bilayer with HfS₃ on top of GeS by r²SCAN+rVV10 with HSE06 band edges → conduction-band edge of the top layer above that of the bottom layer -1.506 eV
Pd₃AuBi₂Sb₆ (R3̄), neutral missing bismuth atom, 48-atom cell, from the pure elements by SevenNet-0 (machine-learned potential) → formation energy 0.66 eV
CrFeAl (I4mm) by SevenNet-l3i5 (machine-learned potential) (remark: doubtful: it relaxed to a cell whose proportions differ from the given one's by over 8%) → atomic volume 12.0 Å³/atom
cubic AlSb(110) deposited on rhombohedral CdCN₂(011̄2) by r²SCAN+rVV10 → work of separation per unit area 0.59 J/m², shortest interatomic distance across the interface 1.88 Å, dipole potential step across the interface 0.41 eV
Al0.0625Ga0.9375As/AlAs on GaAs(001) by HSE06 + SOC → conduction-band edge of the second layer above that of the first layer 0.048 eV, valence-band edge of the first layer above that of the second layer 0.550 eV, calculated energy gap of the first layer 1.373 eV, calculated energy gap of the second layer 1.971 eV
V5Cr (Cmmm) by r2SCAN → MFA critical temperature T_c 482 K, θ_CW -531 K
L12 NbIr₃(110) deposited on rock-salt CdO(100), coincidence cell 2 by r²SCAN+rVV10 → shortest interatomic distance across the interface 1.94 Å, dipole potential step across the interface 0.316 eV
C44H22F4N4 (P-1) by r²SCAN+rVV10 shifted to the HSE06 gap → calculated onset energy in excess of the band gap E_g 0.02 eV, direct absorption coefficient at 589 nm 0.67 per μm, photovoltaic efficiency limit of a 0.5 μm film from direct optical transitions 22.2 %